We ran r2SCAN, Reuss's bound at 300 K on fluorite calcium difluoride and found that its Reuss bulk modulus at 300 K by r2SCAN is 82.6 GPa. In the lab, it shows a bulk modulus of 82.71 GPa (single crystal).